DFT results

ZrSiS(001) [P4/nmm]/Au(100) [Fm-3m], coincidence cell 4 by r2SCAN+rVV10 => work of separation 0.907 J/m², smallest cross-interface atomic separation 2.43 Å, junction contact potential -0.293 eV
Ag(110) [Fm-3m]/AlInP2(100) [P-4m2] [zincblende (110)] by r2SCAN+rVV10 (remark: this method failed a lab check: work of separation) => work of separation 1.41 J/m²
Mo(110)/NbC(110) interface by r2SCAN+rVV10 => work of separation 4.84 J/m², W_ad (capped at 2γ_metal) 4.84 J/m², equilibrium contact angle 64 deg, metal–substrate distance 1.48 Å
V2O5(001) [P21/m]/KLaS2(0001) [R-3m] by r2SCAN+rVV10 => work of separation 0.53 J/m², smallest cross-interface atomic separation 2.56 Å, interfacial dipole 4.50 eV
ThS2(100) [Pnma]/InGaSb2(100) [P-4m2] [zincblende (110)] by r2SCAN+rVV10 => work of separation 0.41 J/m², smallest cross-interface atomic separation 2.38 Å
CuInS2(110) [I-42d]/InGaP2(100) [P-4m2] [zincblende (110)] by r2SCAN+rVV10 => work of separation 1.51 J/m², min. cross-interface atomic distance 2.25 Å, interfacial dipole 0.30 eV
MgAl2Se4(0001) [R-3m]/Si(100) [Fd-3m], coincidence cell 3 by r2SCAN+rVV10 => work of separation 0.246 J/m², smallest cross-interface atomic separation 3.36 Å, interfacial dipole -0.657 eV
Ni3Sn4(001) [C2/m]/LiGa(100) [Fd-3m] by r2SCAN+rVV10 => work of separation 1.64 J/m², smallest cross-interface atomic separation 2.34 Å, junction contact potential 0.672 eV
Li2O(111) [Fm-3m]/MgNb2O6(100) [Pbcn] by r2SCAN+rVV10 => work of separation 1.77 J/m², smallest cross-interface atomic separation 1.82 Å, interfacial dipole 0.02 eV
YSi2(001) [I41/amd]/WSe2(0001) [P63/mmc] by r2SCAN+rVV10 (remark: this method failed a lab check: work of separation) => work of separation 0.34 J/m²
La2TiO5(001) [Pnma]/AlSb(110) [F-43m] by r2SCAN+rVV10 => work of separation 0.76 J/m², smallest cross-interface atomic separation 1.74 Å, interfacial dipole -1.52 eV
Si3Ge(210) [P-4m2] [diamond structure (310)]/AgAlSe2(110) [I-42d] by r2SCAN+rVV10 => work of separation 1.30 J/m², smallest cross-interface atomic separation 2.33 Å, interfacial dipole -0.0784 eV
NbP(101) [I41md]/CoSi(100) [P213] by r2SCAN+rVV10 => work of separation 3.15 J/m², smallest cross-interface atomic separation 2.09 Å, junction contact potential -0.0950 eV
C2/m Nb2Se(001) on P-3m1 La2O3(0001) by r2SCAN+rVV10 (remark: this method failed a lab check: work of separation) => work of separation 0.96 J/m²
PtSe2(0001) [P-3m1]/Li2O(111) [Fm-3m] by r2SCAN+rVV10 (remark: this method failed a lab check: work of separation) => work of separation 0.35 J/m²
Ag(111) on LiNbO3(11−20) (lithium niobate structure) by r2SCAN+rVV10 (remark: this method failed a lab check: a work of adhesion's change between two substrates) => work of separation 0.62 J/m², W_ad (capped at 2γ_metal) 0.62 J/m², equilibrium contact angle 120 deg
Dy(10-10) [P63/mmc]/InVO4(011) [Cmcm] by r2SCAN+rVV10 (remark: this method failed a lab check: work of separation) => work of separation 4.09 J/m²
Hf5Al3N(10-10) [P63/mcm]/PtSi(101) [Pnma] by r2SCAN+rVV10 => work of separation 3.42 J/m², smallest cross-interface atomic separation 2.32 Å, junction contact potential -0.49 eV
AgAlO2(10-10) [P63/mmc]/AlAs(110) [F-43m] by r2SCAN+rVV10 => work of separation 0.947 J/m², smallest cross-interface atomic separation 1.83 Å, interfacial dipole -0.898 eV
LaAlO3(110) [Pm-3m]/GeSb2Te4(0001) [R-3m] by r2SCAN+rVV10 => work of separation 0.37 J/m², smallest cross-interface atomic separation 3.18 Å, interfacial dipole 0.08 eV
RuS2(100) [Pa-3]/NaLuS2(10-14) [R-3m] by r2SCAN+rVV10 => work of separation 1.13 J/m², smallest cross-interface atomic separation 2.62 Å, interfacial dipole 0.95 eV
AlInN2(100) [Pmc21] [wurtzite (11-20)]/AgCl(110) [Fm-3m], coincidence cell 3 by r2SCAN+rVV10 => work of separation 1.50 J/m², smallest cross-interface atomic separation 2.20 Å, interfacial dipole 0.834 eV
In2O3(110) [Ia-3]/BN(110) [F-43m] by r2SCAN+rVV10 => work of separation 2.13 J/m², smallest cross-interface atomic separation 1.48 Å, interfacial dipole -2.15 eV
RuAl(100) [Pm-3m]/AlGaN2(010) [Pmc21] [wurtzite (10-10)] by r2SCAN+rVV10 (remark: this method failed a lab check: work of separation) => work of separation 3.02 J/m²
PbTe(100) [Fm-3m]/NaF(100) [Fm-3m] by r2SCAN+rVV10 => work of separation 0.291 J/m², smallest cross-interface atomic separation 3.02 Å, interfacial dipole 0.928 eV
SnF3(110) [Fm-3m]/Lu2O3(110) [Ia-3] by r2SCAN+rVV10 => work of separation 1.19 J/m², smallest cross-interface atomic separation 1.99 Å, interfacial dipole 2.71 eV
YH2(111) [Fm-3m]/Al(111) [Fm-3m] by r2SCAN+rVV10 => work of separation 1.47 J/m², smallest cross-interface atomic separation 2.09 Å, junction contact potential -1.21 eV
P63/m Si3N4(0001) on Fm-3m Li2Se(111), fit 2 by r2SCAN+rVV10 => work of separation 1.92 J/m², smallest cross-interface atomic separation 2.02 Å, interfacial dipole 1.77 eV
YSe(100) [Fm-3m]/Mo(100) [Im-3m] by r2SCAN+rVV10 => work of separation 2.02 J/m², smallest cross-interface atomic separation 2.58 Å, junction contact potential -1.16 eV
CuAl2(110) [I4/mcm]/Ag2SiS3(10-1) [P21/c] by r2SCAN+rVV10 (remark: this method failed a lab check: work of separation) => work of separation 1.14 J/m²
Ni(111)/layered boron nitride-type BN(0001) interface by r2SCAN+rVV10 (remark: this method failed its lab check) => work of separation 0.51 J/m², W_ad (capped at 2γ_metal) 0.51 J/m², equilibrium contact angle 143 deg; vs experiment: Ni on BN (cubic): work of adhesion = 0.465 J/m² (polycrystal, liquid metal, high pressure high temperature contact, from solidified droplets, wetting angle)
TmTl(111) [Pm-3m]/VIr3(111) [Pm-3m] by r2SCAN+rVV10 => work of separation 3.69 J/m², smallest cross-interface atomic separation 2.73 Å, junction contact potential -2.36 eV